Computed values

D03 Fe3Ga by HSE06 -> magnetic moment 8.83 μB per formula unit
monoclinic Co-Cu compound CoCu7 (#10) by BEEF-vdW (remark: another spin order may be lower) -> total spin moment per formula unit 1.30 μB
Fe3Ru4Si (I4/mmm) by HSE06 -> total magnetic moment per formula unit 0.00 μB
monoclinic yttrium zinc gallium oxide (YZnGaO4) (#5) by r2SCAN -> total magnetic moment per formula unit 0.00 μB
tetragonal tin vanadium oxide (SnV4O9) (#85) by r²SCAN+U -> magnetic moment per formula unit 0.00 μB
rhombohedral LiFeHfTiO6 (#146) by PBEsol (remark: another spin order may be lower) -> total magnetic moment 5.0 μB/formula unit
triclinic Ni3Ga4B3O15 (#1) by r2SCAN (remark: another spin order may be lower) -> net moment per formula unit 2.88 μB
BaCO3 (Pmmn) by HSE06 -> total magnetic moment 0.00 μB/formula unit
triclinic Ca8La8Mn7Fe8SiO48 (#1) by r²SCAN+U -> total spin moment 61.00 μB per formula unit
monoclinic manganese scandium nitride (MnScN2) (#14) by HSE06 -> total spin moment per formula unit 0.00 μB
triclinic Cu2SnSiF12 (#2) by r2SCAN (remark: doubtful: two programs disagree under PBEsol; another spin order may be lower) -> total spin moment 2.00 μB/formula unit
V2O3(OH)2 (C2/m) by r²SCAN+U+rVV10 (remark: the magnetic order is undecided) -> net magnetic moment 2.00 μB per formula unit